Simulation summary

- AgSrAs (P6_3/mmc): DFT-PBE magnetic moment per formula unit 0.00 μB
- Pt3Ni3CoFe (C2/m): PBEsol+SOC (remark: another spin order may be lower) magnetic moment per formula unit 8.01 μB
- CoNi3Pt4 (I4/mmm): DFT-r2SCAN magnetic moment per formula unit 6.22 μB
- Sr6PtSb2 (P-62m): r2SCAN+rVV10 magnetic moment per formula unit 0.82 μB
- Co3PdNi6 (P21/m): AM05 (remark: another spin order may be lower) magnetic moment per formula unit 9.15 μB
- VLi6Cl8 Suzuki phase: r2SCAN+U magnetic moment per formula unit 0.00 μB
- Tl2RbCsTe4 (I422): r2SCAN+rVV10 magnetic moment per formula unit 0.00 μB
- Mg2ZnV2O8 (Cmce): DFT-HSE06 magnetic moment per formula unit 0.00 μB
- YSn2 (Cmcm): DFT-r2SCAN magnetic moment per formula unit 0.00 μB
- Ba2EuSbO6 (Fm-3m): r2SCAN+rVV10 magnetic moment per formula unit 6.0 μB
- ThRb2O3 (C2/m): DFT-PBE magnetic moment per formula unit 0.00 μB
- hexagonal GaPtMn (P6_3/mmc): r2SCAN+rVV10 magnetic moment per formula unit 4.05 μB